a calculation of effective masses (r²SCAN on HSE06+D3's structure, without spin-orbit coupling) run on SnICl (Pnma) finished: smallest principal effective mass of holes = 0.67 m0, largest principal effective mass of holes = 1.10 m0, splitting between the top two valence bands at the VBM = 0.00 eV, minimum energy separation to the next conduction band for states near the CBM = 0.00 eV, smallest energy separation to the next band among states near the valence band maximum = 0.00 eV, average effective mass of the heavier carrier (r2SCAN) = 0.78 m0
a calculation of effective masses (r²SCAN on HSE06's structure, without spin-orbit coupling) run on AlAsO4 (I-4) finished: smallest principal effective mass of holes = 8.75 m0, largest principal effective mass of holes = 11.38 m0, splitting between the top two valence bands at the VBM = 0.00 eV, smallest r²SCAN direct gap between the first and second conduction bands near the band edge = 3.89 eV, smallest energy separation to the next band among states near the valence band maximum = 0.00 eV